{"compound": "GeSn2S3Se3", "space_group": "R3, No. 146", "method": "r²SCAN+rVV10", "mean electron mass [m_e]": 0.37}
{"compound": "Cu3Sc3SiSe8", "space_group": "P-4", "method": "DFT-PBEsol", "mean electron mass [m_e]": 0.51}
{"compound": "VRbCs2OF5", "space_group": "I4mm, No. 107", "method": "r²SCAN+U", "mean electron mass [m_e]": 9.30}
{"compound": "AgFeSe2O8", "space_group": "C2/m, No. 12", "method": "r²SCAN+U", "mean electron mass [m_e]": 9.50}
{"compound": "ordered MnBr1.5Cl0.5", "space_group": "C2/m, No. 12", "method": "r²SCAN+U+rVV10", "mean electron mass [m_e]": 1.80}
{"compound": "Al2MgO4", "space_group": "Cmce, No. 64", "method": "LAK", "mean electron mass [m_e]": 0.38}
{"compound": "BiPbSbB2O7", "space_group": "R3, No. 146", "system": "at the lattice parameters of BaBiSbB2O7", "method": "DFT-PBEsol", "mean electron mass [m_e]": 0.59}
{"compound": "Li2KF3", "space_group": "Immm, No. 71", "method": "mBEEF", "mean electron mass [m_e]": 0.67}